Computed values

| formula | space group | theory | remark | bulk over shear modulus | longitudinal sound speed [km/s] | transverse sound speed [km/s] | mean sound speed [km/s] | Debye temperature [K] | minimum lattice thermal conductivity [W/(m K)] |
|---|---|---|---|---|---|---|---|---|---|
| Ni4MgSi6 | I-42m, no. 121 | r2SCAN | metallic, and in good metals electrons carry most of the heat | 6.51 | 6.03 | 2.15 | 2.44 | 305 | 1.0 |
| RhPdSrO6 | P312, no. 149 | r2SCAN | - | 2.49 | 5.43 | 2.77 | 3.11 | 386 | 1.1 |
| AlZnSr | C2/m, no. 12 | r2SCAN | metallic, and in good metals electrons carry most of the heat | 1.61 | 4.25 | 2.48 | 2.75 | 282 | 0.61 |
| Zr6NiAu2 | P-62m | r2SCAN | metallic, and in good metals electrons carry most of the heat | 4.79 | 4.13 | 1.67 | 1.89 | 206 | 0.56 |
| V2MgO6 | C2/m, no. 12 | r2SCAN | - | 1.65 | 4.79 | 2.77 | 3.08 | 390 | 1.0 |
| LuCu2O4 | I41/a | r2SCAN | - | 2.41 | 5.87 | 3.03 | 3.39 | 461 | 1.4 |
| NaAlPO4F | C2/c, no. 15 | r2SCAN | - | 1.57 | 8.15 | 4.79 | 5.31 | 727 | 2.1 |
| Ga3Cl7 | Pna21 | r2SCAN+rVV10 | - | 2.10 | 2.59 | 1.40 | 1.56 | 156 | 0.34 |